First-principles data

Task: estimate the r²SCAN result for LaMg2Cu in Cmcm (remark: metallic, and in good metals electrons carry most of the heat).
Answer: Pugh's ductility index (B/G) 1.78, longitudinal acoustic velocity 4.37 km/s, transverse sound velocity 2.48 km/s, Debye velocity 2.76 km/s, Debye characteristic temperature 287 K and amorphous limit of the lattice thermal conductivity 0.63 W/m-K

Q: What does r²SCAN give for CoRhIrPt in P4mm (remark: metallic, and in good metals electrons carry most of the heat)?
A: The Pugh's ductility index (B/G) is 1.94, the longitudinal acoustic velocity is 5.22 km/s, the transverse sound velocity is 2.88 km/s, the Debye velocity is 3.21 km/s, the Debye characteristic temperature is 401 K and the amorphous limit of the lattice thermal conductivity is 1.1 W/m-K.

Q: What does r²SCAN give for Hf3NiPd3As4 in Pm (remark: metallic, and in good metals electrons carry most of the heat)?
A: The Pugh's ductility index (B/G) is 2.54, the longitudinal acoustic velocity is 4.49 km/s, the transverse sound velocity is 2.28 km/s, the Debye velocity is 2.56 km/s, the Debye characteristic temperature is 294 K and the amorphous limit of the lattice thermal conductivity is 0.75 W/m-K.

Task: estimate the r²SCAN result for Sr5InGe2 in I4/mcm (remark: metallic, and in good metals electrons carry most of the heat).
Answer: Pugh's ductility index (B/G) 1.50, longitudinal acoustic velocity 3.70 km/s, transverse sound velocity 2.20 km/s, Debye velocity 2.43 km/s, Debye characteristic temperature 221 K and amorphous limit of the lattice thermal conductivity 0.42 W/m-K

Q: What does r²SCAN give for Ag4MnGe2S7 in Cc?
A: The Pugh's ductility index (B/G) is 3.67, the longitudinal acoustic velocity is 4.06 km/s, the transverse sound velocity is 1.81 km/s, the Debye velocity is 2.05 km/s, the Debye characteristic temperature is 217 K and the amorphous limit of the lattice thermal conductivity is 0.54 W/m-K.

Q: What does r²SCAN give for Cr2MnGeN in Pmm2 (remark: metallic, and in good metals electrons carry most of the heat)?
A: The Pugh's ductility index (B/G) is 2.24, the longitudinal acoustic velocity is 5.24 km/s, the transverse sound velocity is 2.77 km/s, the Debye velocity is 3.10 km/s, the Debye characteristic temperature is 395 K and the amorphous limit of the lattice thermal conductivity is 1.1 W/m-K.

Q: What does r²SCAN give for CaCr2B6 in Immm (remark: metallic, and in good metals electrons carry most of the heat)?
A: The Pugh's ductility index (B/G) is 1.09, the longitudinal acoustic velocity is 9.96 km/s, the transverse sound velocity is 6.39 km/s, the Debye velocity is 7.02 km/s, the Debye characteristic temperature is 995 K and the amorphous limit of the lattice thermal conductivity is 2.9 W/m-K.

Q: What does r²SCAN give for HfMo2Mn9 in Cm (remark: metallic, and in good metals electrons carry most of the heat)?
A: The Pugh's ductility index (B/G) is 1.07, the longitudinal acoustic velocity is 4.86 km/s, the transverse sound velocity is 3.14 km/s, the Debye velocity is 3.44 km/s, the Debye characteristic temperature is 426 K and the amorphous limit of the lattice thermal conductivity is 1.1 W/m-K.

Q: What does r²SCAN give for La4Rh3Pt in Pmm2 (remark: metallic, and in good metals electrons carry most of the heat)?
A: The Pugh's ductility index (B/G) is 4.06, the longitudinal acoustic velocity is 3.47 km/s, the transverse sound velocity is 1.50 km/s, the Debye velocity is 1.69 km/s, the Debye characteristic temperature is 174 K and the amorphous limit of the lattice thermal conductivity is 0.43 W/m-K.

Q: What does r²SCAN+U give for RbKMnF6 in F-43m?
A: The Pugh's ductility index (B/G) is 2.17, the longitudinal acoustic velocity is 3.22 km/s, the transverse sound velocity is 1.72 km/s, the Debye velocity is 1.92 km/s, the Debye characteristic temperature is 227 K and the amorphous limit of the lattice thermal conductivity is 0.58 W/m-K.

Task: estimate the r²SCAN result for SmRh2Ge2 in I4/mmm (remark: metallic, and in good metals electrons carry most of the heat).
Answer: Pugh's ductility index (B/G) 1.92, longitudinal acoustic velocity 5.04 km/s, transverse sound velocity 2.80 km/s, Debye velocity 3.12 km/s, Debye characteristic temperature 356 K and amorphous limit of the lattice thermal conductivity 0.87 W/m-K

Task: estimate the r²SCAN+U result for CrAsO4 (chromic arsenate) in Imma.
Answer: Pugh's ductility index (B/G) 1.62, longitudinal acoustic velocity 6.75 km/s, transverse sound velocity 3.93 km/s, Debye velocity 4.36 km/s, Debye characteristic temperature 555 K and amorphous limit of the lattice thermal conductivity 1.5 W/m-K

Task: estimate the r²SCAN+rVV10 result for BiCuO2 in P21/m.
Answer: Pugh's ductility index (B/G) 2.39, longitudinal acoustic velocity 3.28 km/s, transverse sound velocity 1.70 km/s, Debye velocity 1.90 km/s, Debye characteristic temperature 226 K and amorphous limit of the lattice thermal conductivity 0.59 W/m-K

Task: estimate the r²SCAN+rVV10 result for SnSb6Te10 in R-3m.
Answer: Pugh's ductility index (B/G) 1.54, longitudinal acoustic velocity 3.10 km/s, transverse sound velocity 1.83 km/s, Debye velocity 2.03 km/s, Debye characteristic temperature 189 K and amorphous limit of the lattice thermal conductivity 0.37 W/m-K

Q: What does r²SCAN+rVV10 give for C10H28Cl2N2O2S2 in P-1?
A: The Pugh's ductility index (B/G) is 2.45, the longitudinal acoustic velocity is 4.03 km/s, the transverse sound velocity is 2.07 km/s, the Debye velocity is 2.32 km/s, the Debye characteristic temperature is 334 K and the amorphous limit of the lattice thermal conductivity is 1.1 W/m-K.

Task: estimate the r²SCAN+U result for Mn6O5F7 in Amm2 (remark: metallic, and in good metals electrons carry most of the heat).
Answer: Pugh's ductility index (B/G) 2.95, longitudinal acoustic velocity 6.41 km/s, transverse sound velocity 3.10 km/s, Debye velocity 3.48 km/s, Debye characteristic temperature 461 K and amorphous limit of the lattice thermal conductivity 1.4 W/m-K

Task: estimate the r²SCAN result for ZrMnAs2 in P4/nmm (remark: metallic, and in good metals electrons carry most of the heat).
Answer: Pugh's ductility index (B/G) 1.79, longitudinal acoustic velocity 5.21 km/s, transverse sound velocity 2.95 km/s, Debye velocity 3.28 km/s, Debye characteristic temperature 376 K and amorphous limit of the lattice thermal conductivity 0.92 W/m-K

Task: estimate the r²SCAN+U result for CoP4O12 in P-1.
Answer: Pugh's ductility index (B/G) 0.66, longitudinal acoustic velocity 4.02 km/s, transverse sound velocity 2.85 km/s, Debye velocity 3.09 km/s, Debye characteristic temperature 387 K and amorphous limit of the lattice thermal conductivity 0.96 W/m-K

Q: What does r²SCAN+rVV10 give for AuTa2S6 in C2/m (remark: metallic, and in good metals electrons carry most of the heat)?
A: The Pugh's ductility index (B/G) is 1.77, the longitudinal acoustic velocity is 3.47 km/s, the transverse sound velocity is 1.97 km/s, the Debye velocity is 2.19 km/s, the Debye characteristic temperature is 240 K and the amorphous limit of the lattice thermal conductivity is 0.56 W/m-K.

Task: estimate the r²SCAN+rVV10 result for Tm2Te5 in Cmcm (remark: metallic, and in good metals electrons carry most of the heat).
Answer: Pugh's ductility index (B/G) 2.00, longitudinal acoustic velocity 3.29 km/s, transverse sound velocity 1.80 km/s, Debye velocity 2.01 km/s, Debye characteristic temperature 196 K and amorphous limit of the lattice thermal conductivity 0.41 W/m-K

Q: What does r²SCAN give for LaYPd2Ga2 in P-3m1 (remark: metallic, and in good metals electrons carry most of the heat)?
A: The Pugh's ductility index (B/G) is 4.59, the longitudinal acoustic velocity is 3.77 km/s, the transverse sound velocity is 1.55 km/s, the Debye velocity is 1.75 km/s, the Debye characteristic temperature is 188 K and the amorphous limit of the lattice thermal conductivity is 0.50 W/m-K.

Task: estimate the r²SCAN result for ZnP in Pbca.
Answer: Pugh's ductility index (B/G) 1.56, longitudinal acoustic velocity 5.84 km/s, transverse sound velocity 3.44 km/s, Debye velocity 3.81 km/s, Debye characteristic temperature 440 K and amorphous limit of the lattice thermal conductivity 1.1 W/m-K

Q: What does r²SCAN give for ordered Cd0.5Zn0.5O in Pna21?
A: The Pugh's ductility index (B/G) is 4.73, the longitudinal acoustic velocity is 5.09 km/s, the transverse sound velocity is 2.07 km/s, the Debye velocity is 2.34 km/s, the Debye characteristic temperature is 290 K and the amorphous limit of the lattice thermal conductivity is 0.89 W/m-K.

Q: What does r²SCAN give for NiPd4Al in Cmmm (remark: metallic, and in good metals electrons carry most of the heat)?
A: The Pugh's ductility index (B/G) is 2.93, the longitudinal acoustic velocity is 5.03 km/s, the transverse sound velocity is 2.44 km/s, the Debye velocity is 2.74 km/s, the Debye characteristic temperature is 339 K and the amorphous limit of the lattice thermal conductivity is 0.95 W/m-K.

Q: What does r²SCAN give for MoSi2-type Au2Al (remark: metallic, and in good metals electrons carry most of the heat)?
A: The Pugh's ductility index (B/G) is 4.97, the longitudinal acoustic velocity is 3.66 km/s, the transverse sound velocity is 1.46 km/s, the Debye velocity is 1.65 km/s, the Debye characteristic temperature is 193 K and the amorphous limit of the lattice thermal conductivity is 0.57 W/m-K.

Q: What does r²SCAN+rVV10 give for La2BiSb in R-3m (remark: metallic, and in good metals electrons carry most of the heat)?
A: The Pugh's ductility index (B/G) is 1.73, the longitudinal acoustic velocity is 3.71 km/s, the transverse sound velocity is 2.12 km/s, the Debye velocity is 2.36 km/s, the Debye characteristic temperature is 213 K and the amorphous limit of the lattice thermal conductivity is 0.41 W/m-K.

Task: estimate the r²SCAN result for LaHTe in P-6m2.
Answer: Pugh's ductility index (B/G) 1.43, longitudinal acoustic velocity 4.38 km/s, transverse sound velocity 2.63 km/s, Debye velocity 2.91 km/s, Debye characteristic temperature 304 K and amorphous limit of the lattice thermal conductivity 0.66 W/m-K

Q: What does r²SCAN+rVV10 give for AsSeI in P21/c?
A: The Pugh's ductility index (B/G) is 1.65, the longitudinal acoustic velocity is 2.29 km/s, the transverse sound velocity is 1.33 km/s, the Debye velocity is 1.47 km/s, the Debye characteristic temperature is 141 K and the amorphous limit of the lattice thermal conductivity is 0.28 W/m-K.

Q: What does r²SCAN give for Y4Cu2AuZn in R-3m (remark: metallic, and in good metals electrons carry most of the heat)?
A: The Pugh's ductility index (B/G) is 2.15, the longitudinal acoustic velocity is 4.19 km/s, the transverse sound velocity is 2.25 km/s, the Debye velocity is 2.51 km/s, the Debye characteristic temperature is 267 K and the amorphous limit of the lattice thermal conductivity is 0.62 W/m-K.

Q: What does r²SCAN+rVV10 give for Ag4Hg3Sn2Se9 in P1?
A: The Pugh's ductility index (B/G) is 3.49, the longitudinal acoustic velocity is 2.66 km/s, the transverse sound velocity is 1.21 km/s, the Debye velocity is 1.36 km/s, the Debye characteristic temperature is 135 K and the amorphous limit of the lattice thermal conductivity is 0.31 W/m-K.

Q: What does r²SCAN give for orthorhombic copper germanium selenide in Imm2?
A: The Pugh's ductility index (B/G) is 2.35, the longitudinal acoustic velocity is 4.35 km/s, the transverse sound velocity is 2.27 km/s, the Debye velocity is 2.54 km/s, the Debye characteristic temperature is 271 K and the amorphous limit of the lattice thermal conductivity is 0.64 W/m-K.
When Cu2GeSe3 (Imm2) is measured, the longitudinal speed of sound is 4.02 km/s (298 K, ultrasonic), the transverse speed of sound is 2.41 km/s (298 K, ultrasonic) and the Debye temperature is 168 K.

Task: estimate the r²SCAN+rVV10 result for C6H3O3NI2 in P-1.
Answer: Pugh's ductility index (B/G) 1.87, longitudinal acoustic velocity 2.83 km/s, transverse sound velocity 1.58 km/s, Debye velocity 1.76 km/s, Debye characteristic temperature 217 K and amorphous limit of the lattice thermal conductivity 0.57 W/m-K